Formula  Symmetry  Functional  Remark  Highest phonon wavenumber at q = 0 (without LO–TO splitting) [cm⁻¹]
monoclinic Sb₂SSeTe  C2/m, no. 12  MACE-MPA-0+D3(BJ) (machine-learned potential)  without LO-TO splitting  230
rhombohedral InGa₆P₇  R3m, no. 160  MACE-MPA-0 (machine-learned potential)  without LO-TO splitting  365